* tetragonal Hg2CdS3(100) (space group #119), 8.3 Å thick film: WC computed band-gap energy 0.94 eV
* beta-lead(II) fluoride: RPBE electronic contribution to the dielectric constant 3.20; vs measured: electronic permittivity 2.9 (fluorite, approximate value)
* cubic Ru4YLa (space group #216), neutral V_Ru defect, 24-atom simulation cell: DFT (r2SCAN) avg. 1NN radial relaxation around the defect (+ outward, − inward) 0.045 angstrom, displacement d_max of the most displaced host atom 0.153 angstrom
* Nb2MoNi (space group P4/mmm): MACE-MPA-0 (machine-learned potential) incompressibility 187 GPa
* monoclinic V2HfO6 (space group #12), T = 300 K: r2SCAN+U median mean free path Λ of thermal energy carriers 37 nm, median group velocity of heat-carrying phonons 3.0 km/s, median heat-carrier lifetime 10 ps
* cubic NiScLiGe (space group #216): rVV10 min. optical phonon freq. at Γ (imag. as negative) 169.9 cm-1
* monoclinic In2Pt4Y3 (space group #12): DFT (r2SCAN) DOS at the Fermi level (SOC included) 0.52 per eV per atom
* Ba2AmB6O12 (space group R-3): DFT (r2SCAN) Am atomic magnetic moment μ(Am) 6.28 μB
* hexagonal RhNiY (space group #187): DFT-PBEsol (remark: without LO-TO splitting) highest Γ-point phonon frequency 308 cm-1
* cubic IrAsSe (space group #198): DFT (r2SCAN) CBM effective mass 1.10 m₀
* tetragonal PtCo2Ti (space group #123), Au_Pt defect, x_Au = 12.5%: DFT (r2SCAN) near-Fermi-level density of states (DOS, window half-width ≈ 0.4 eV) 0.513 states/eV per atom, spin polarization near the Fermi level -80.29 %, total magnetic moment per cell 13.62 μB, highest spin moment of any atom 1.379 μB
* monoclinic RbCsTe5 (space group #8): r2SCAN+rVV10 volume 40.4 A^3/atom
* α-tantalum hemicarbide: DFT-PBEsol (remark: doubtful) Fermi-surface average of v_F 4.061 10⁵ m/s
* monoclinic UCsCl5 (space group #15): hybrid DFT (HSE06) maximum absolute site-projected moment within U spheres 1.86 μB
* L12 AgCu3 (space group #221): r2SCAN+rVV10 elastic shear modulus 50 GPa, Young's modulus (Y) 136 GPa
* Rb2VSe5 (space group C2), (001) surface, 9.8 Å film: DFT (r2SCAN) (remark: not the ground state) magnetic moment 0.00 μB/atom